Calculated properties

Crystal & Space group & Method & Remark & Result \\
\hline
BaCaSi & Pnma, no. 62 & r²SCAN & - & volume of the unit cell 396.8 Å³; number of formula units Z 4 \\
ordered Mg0.5Cd0.5Te & R3m, no. 160 & HSE06 & - & volume of the unit cell (hexagonal axes) 413.9 Å³; number of atoms in the cell 12 \\
YCu2Al & R-3m, no. 166 & optB88-vdW & - & volume of the conventional unit cell (hexagonal axes) 210.6 Å³; number of atoms in the cell 12 \\
Li2Al2SeS3 & C2, no. 5 & r²SCAN & - & unit-cell volume 329.8 Å³; number of formula units Z 2 \\
CuAg5GaSn & Amm2, no. 38 & GGA-PBEsol & - & cell volume V (Z = 2) 266.3 Å³; volume per atom 16.65 Å³ \\
Ag8SnSe6 & Pmn21, no. 31 & AM05 & it relaxed far from the starting structure & volume of the conventional unit cell (Z = 2) 675.3 Å³ \\
Pd2Hg2Al & Cmmm & r²SCAN & - & cell volume 175.3 Å³; number of atoms in the cell 10 \\
Mg2Ga & P-62m, no. 189 & r²SCAN & - & unit cell volume 177.6 Å³; number of formula units Z 3 \\
Ag2InGaSeTe3 & P1, no. 1 & MACE-MPA-0 (machine-learned potential) & - & conventional cell volume 254.6 Å³; number of formula units Z 1 \\
Pr2Au5Zn5 & Cmmm, no. 65 & r2SCAN+rVV10 & - & cell volume V 451.7 Å³; number of formula units Z 2 \\
RuCuPtAl & F-43m & PET-OMat-S (machine-learned potential) & - & cell volume V (Z = 4) 226.2 Å³; volume per atom 14.14 Å³ \\
Au3Ru2Mo3O15 & P3 & r²SCAN & - & unit cell volume 292.3 Å³; number of formula units Z 1 \\